| Compound | Symmetry | System | Method | Remark | Result |
|---|---|---|---|---|---|
| Hf-Co-Al compound HfCoAl<sub>2</sub> | Cmcm, No. 63 | (1 7 0) facet, spin-unpolarized | r2SCAN | - | surface energy 2.20 J/m2 |
| Ba-Tl compound Ba<sub>2</sub>Tl | I4/mmm, No. 139 | - | the RPA on formation and cohesion (on r2SCAN's orbitals) | - | cohesive energy by the RPA 2.25 eV per atom; formation energy by the RPA -0.312 eV per atom |
| RbCrTeO<sub>6</sub> | P312, No. 149 | - | r2SCAN | - | volume 15.8 Å³/atom |
| Cs<sub>4</sub>La<sub>3</sub>PaS<sub>8</sub> (cesium lanthanum protactinium sulfide) | R-3m, No. 166 | - | r2SCAN+rVV10 | - | formation energy -2.06 eV/atom |
| Sn<sub>4</sub>PbGeS<sub>2</sub>Te<sub>4</sub> | Cm, No. 8 | - | N12 | - | volume 29.4 Å³/atom |
| Ti6N6TeS2 | P-31m | - | mBEEF | - | density of states within about 0.4 eV of the Fermi level 0.122 states/eV per atom |
| Ba<sub>2</sub>Cu<sub>2</sub>ThS<sub>5</sub> (barium copper thorium sulfide) | C2/m, No. 12 | - | an optimally tuned hybrid (PBE-based) | - | tuned share of exact exchange at short range 31.2 %; spread of the Wannier function that it's tuned on 2.74 Å² |
| Ir-In compound IrIn<sub>4</sub> | Im-3m, No. 229 | - | PBEsol | - | volume 23.8 Å³/atom |
| Sr2Pd2Si | C2/c | - | r2SCAN | - | unscreened plasma energy of free electrons 2.77 eV; least unscreened plasma energy over polarisations 1.82 eV; lowest plasmon 11.15 eV; plasmonic quality −ε1/ε2 at 633 nm 0.26; sunlight absorbed by an opaque piece 45 %; daylight through a 10 nm film 37 % |
| Sc2In2P3F3 | C2 | - | HSE06 | - | formation energy -1.83 eV/atom |
| CaCl4 | P-1 | - | PBEsol | without LO-TO splitting | highest zone-center phonon frequency 367 cm-1 |
| YScIr | P31m | La substituting for Y, 1 in 9 | r2SCAN+SOC | - | density of states within about 0.4 eV of the Fermi level 0.892 states/eV per atom |
| Ti4Zn3Ga | Pmmm | - | r2SCAN | metallic, and in good metals electrons carry most of the heat | bulk over shear modulus 1.71; longitudinal sound speed 5.82 km/s; transverse sound speed 3.33 km/s; mean sound speed 3.70 km/s; Debye temperature 443 K; minimum lattice thermal conductivity 1.1 W/(m K) |
| SrPtAs (strontium platinum arsenide) | P-6m2, No. 187 | - | r2SCAN | - | nearest neighbours (Pt–As) 2.46 Å; nearest neighbours (Sr–Pt) 3.34 Å |
| Ca3Ga2P4 | C2/c | Eu on Ca's site, site 4e at 0 0.1 0.25, in the growth that favours it most | r2SCAN with HSE06 band edges | - | formation energy with Fermi level in mid gap 0.11 eV |
| tetragonal MgF<sub>2</sub> | - | F<sub>i</sub> center | HSE06 | - | transition level above valence band (+1/0) 0.64 eV; transition level below conduction band (+1/0) 8.83 eV; transition level above valence band (0/-1) 3.10 eV; transition level below conduction band (0/-1) 6.37 eV |
| BiAuSe (bismuth gold selenide) | P3m1, No. 156 | - | r2SCAN+rVV10 | - | interband ε2 (0.5 eV) 7.6; interband ε2 (0.75 eV) 34; interband ε2 (1 eV) 61; interband ε2 (1.25 eV) 79; interband ε2 (1.5 eV) 92; interband ε2 (2 eV) 38 |
| Au<sub>12</sub>Ge (gold germanide) | Im-3, No. 204 | - | r2SCAN | - | volume 17.9 Å³/atom |
| C49 TiSi<sub>2</sub> | - | dilute Cr impurity | r2SCAN | it replaces Ti | heat of solution at saturation 1.27 eV; change of volume -2.5 Å³ per solute atom; solute moment 2.2 μB |
| BaLaRh2Sb2 | P-3m1 | - | r2SCAN+rVV10 | - | states at Fermi level with spin-orbit coupling 0.81 per eV per atom |
| WNb<sub>5</sub>C<sub>6</sub> (tungsten niobium carbide) | P-6m2, No. 187 | - | SevenNet-l3i5 (machine-learned potential) | - | lowest optical phonon at the zone centre (negative if imaginary) 62.81 cm⁻¹ |
| Li<sub>3</sub>CuCl<sub>6</sub> (lithium copper chloride) | Cmc2<sub>1</sub>, No. 36 | - | r2SCAN | - | mean Bader basin volume (Li) 3.8 Å³; mean Bader basin volume (Cu) 13.4 Å³; mean Bader basin volume (Cl) 32.0 Å³ |
| Cd<sub>2</sub>CrAl<sub>3</sub>O<sub>8</sub> (cadmium chromium aluminum oxide) | R-3m, No. 166 | - | r2SCAN | doubtful | hole mass (harmonic mean over directions) 8.281 m_e |
| Cr(110) bonded to ZnTiO<sub>3</sub>(10−14) (ilmenite structure) | - | - | r2SCAN+rVV10 | this method failed a lab check: a work of adhesion's change between two substrates | work of separation 2.18 J/m²; work of adhesion (at most twice the metal's surface energy) 2.18 J/m²; contact angle 108 degrees |